Within r2SCAN, LaScRuGe2 (I-4m2) is found to have a states at the Fermi level of 0.56 per eV per atom.

Within r2SCAN, Zr2Ti (Cmcm) is found to have a states at the Fermi level of 0.91 per eV per atom.

Within r²SCAN+rVV10, Ba2AuAl (R3m) is found to have a states at the Fermi level of 0.68 per eV per atom.

Within r2SCAN, B1 niobium(IV) carbide is found to have a states at the Fermi level of 0.35 per eV per atom.

Within r2SCAN, Ba2Zn3GaGe4 (P-4m2) is found to have a states at the Fermi level of 0.18 per eV per atom.

Within r2SCAN, Y4GaCTe (Cmcm) is found to have a states at the Fermi level of 0.56 per eV per atom.

Within r2SCAN, Zr2InGa2 (P4/mbm) is found to have a states at the Fermi level of 0.33 per eV per atom.

Within r2SCAN, Ag6Ga2Al (P-1) is found to have a states at the Fermi level of 0.26 per eV per atom.